[r2SCAN+U] rubidium uranium oxide RbU2O6 (Imma): conduction-band effective mass along b = 10 m_0
[r2SCAN] potassium strontium iridium oxide KSr3IrO6 (R-3c): Sr quadrupolar coupling magnitude = 70.4 MHz, maximum strontium nuclear quadrupole resonance (NQR) frequency = 11.7 MHz, electric field gradient Vzz at O = 8.94 ×10²¹ V/m², EFG asymmetry parameter η at the O site = 0.50, O quadrupolar coupling magnitude = 5.54 MHz, maximum oxygen nuclear quadrupole resonance (NQR) frequency = 1.59 MHz